Computed values

With PBEsol, we obtain for MoTi3N4 in R-3m a volume of the conventional unit cell (hexagonal axes) of 226.3 Å³, a number of formula units Z of 3 and a volume per atom of 9.430 Å³.

Calculations on CuSnF6 in R-3 with PET-OMat-S (machine-learned potential) yield a volume of the conventional unit cell (hexagonal axes, 24 atoms) of 336.4 Å³ and a volume per atom of 14.01 Å³.

Calculations on 1T-platinum disulphide in P-3m1 with HSE06+D3 yield a volume of the conventional unit cell of 51.15 Å³ and a number of formula units Z of 1.

Calculations on GaZnSb2 in I-42d with r2SCAN+rVV10 yield a volume of the conventional unit cell of 443.8 Å³, a number of atoms in the cell of 16 and a volume per atom of 27.74 Å³.

With PET-MAD-S 1.6 (machine-learned potential), we obtain for AlIn2YSb4 in I4/mmm a volume of the conventional unit cell of 446.9 Å³ and a number of atoms in the cell of 16.

Calculations on AlCuSeS in Cm with HSE06 yield a volume of the conventional unit cell of 490.2 Å³, a number of formula units Z of 6 and a volume per atom of 20.43 Å³.

With SevenNet-0 (machine-learned potential), we obtain for Al3GdLa2F18 in Immm a volume of the conventional unit cell (Z = 2) of 842.0 Å³ and a volume per atom of 17.54 Å³.

With SevenNet-l3i5 (machine-learned potential), we obtain for InCrO2 in R-3m a volume of the conventional unit cell (hexagonal axes) of 163.7 Å³ and a number of formula units Z of 3.

Calculations on sodium pyrosulphate in C2 with r²SCAN yield a volume of the conventional unit cell (Z = 2) of 390.3 Å³.

With PET-MAD-S 1.6 (machine-learned potential), we obtain for B4 magnesium monosulfide a volume of the conventional unit cell of 90.86 Å³ and a number of formula units Z of 2.

Calculations on ZnRe2O8 in P-3m1 with r2SCAN+rVV10 yield a volume of the conventional unit cell (11 atoms) of 169.7 Å³ and a volume per atom of 15.43 Å³.

With r²SCAN, we obtain for NiPtSi2 in P4mm a volume of the conventional unit cell (Z = 1) of 52.27 Å³.